DFT-r2SCAN predicts that Fe2HfSi2 (Pbcm) (remark: other calculations of this phase find no net moment) has a total spin moment of 1.84 μB per formula unit. DFT-r2SCAN predicts that MgAlON (Pca21) has a total spin moment of 0.00 μB per formula unit. DFT-r2SCAN predicts that V6Ge2C (P-3m1) has a total spin moment of 0.00 μB per formula unit. HISS predicts that Fr2MnI4Cl2 (I4/mmm) (remark: another spin order may be lower) has a total spin moment of 3.00 μB per formula unit. DFT-r2SCAN gives YHf2H6 (I4/mmm) a total spin moment of 0.00 μB per formula unit. DFT-r2SCAN predicts that Y2ScAl (P4mm) has a total spin moment of 0.00 μB per formula unit. DFT-HSE06 gives Li3AuTe2 (Ibam) a total spin moment of 0.00 μB per formula unit. vdW-DF-cx gives Sr2Bi2Se5 (P-3m1) a total spin moment of 0.00 μB per formula unit. r2SCAN+rVV10 gives RbMnBi (P4/nmm) a total spin moment of 0.00 μB per formula unit. DFT-r2SCAN gives Gd3InO6 (R-3) a total spin moment of 0.00 μB per formula unit. BEEF-vdW predicts that CsErCdTe3 (Cmcm) (remark: other calculations of this phase find no net moment) has a total spin moment of 2.74 μB per formula unit. r2SCAN+rVV10 predicts that Cs3Cr3Te4 (P63/m) has a total spin moment of 0.00 μB per formula unit. DFT-HSE06 gives Sr2PtO2 (I4/mmm) a total spin moment of 0.00 μB per formula unit. SCAN gives MnFeCo3Ni3 (P-4m2) (remark: another spin order may be lower) a total spin moment of 13.24 μB per formula unit. DFT-PBE predicts that CsAcCdTe3 (Cmcm) has a total spin moment of 0.00 μB per formula unit. DFT-r2SCAN gives Si2O3Se (Ima2) a total spin moment of 0.00 μB per formula unit. DFT-r2SCAN predicts that Ba2TiS4 (Pnma) has a total spin moment of 0.00 μB per formula unit. DFT-r2SCAN gives MnCoPd2Ge8 (I4mm) (remark: not the ground state) a total spin moment of 3.51 μB per formula unit. DFT-PBEsol gives IrNiPd4 (Amm2) (remark: another spin order may be lower) a total spin moment of 1.94 μB per formula unit. DFT-r2SCAN gives Hf6Ni5Sb8 (I-4) a total spin moment of 0.00 μB per formula unit. DFT-r2SCAN predicts that Li4Ta2O7 (P-1) has a total spin moment of 0.00 μB per formula unit. DFT-PBEsol gives Cr5PtPdNi3 (Amm2) (remark: doubtful; another spin order may be lower) a total spin moment of 2.10 μB per formula unit. BLYP predicts that BaLaFeBiO6 (Cm) has a total spin moment of 4.03 μB per formula unit. DFT-PBE gives Tm3Ag7In2 (P-3m1) (remark: 4f moments left out) a total spin moment of 0.00 μB per formula unit. PBE+U gives BaAg2V2O7 (I4/mmm) a total spin moment of 0.00 μB per formula unit. HISS gives RbPrCdSe3 (Cmcm) (remark: other calculations of this phase find no net moment) a total spin moment of 2.00 μB per formula unit. DFT-r2SCAN predicts that NaCaOF (P4/mmm) has a total spin moment of 0.00 μB per formula unit. LAK gives FeTaO2S2 (P2/m) a total spin moment of 0.00 μB per formula unit. DFT-r2SCAN gives NaCa3SbO6 (C2) a total spin moment of 0.00 μB per formula unit. DFT-r2SCAN gives PtTl (P6/mmm) a total spin moment of 0.00 μB per formula unit. DFT-r2SCAN predicts that Mn6RhGa (P4/mmm) has a total spin moment of 7.79 μB per formula unit. rev-vdW-DF2 predicts that Zr2Te3Br (R3m) (remark: the magnetic order is undecided) has a total spin moment of 0.65 μB per formula unit.